{"compound": "Pt9Mg7", "space_group": "P4/mmm, #123", "method": "DFT (r2SCAN)", "unit-cell volume (Z = 1) [Å³]": 246.6}
{"compound": "GeZr3SnO10", "space_group": "R3m, #160", "method": "DFT (PBEsol)", "cell volume (hexagonal axes) [Å³]": 474.4, "number of atoms in the cell": 45}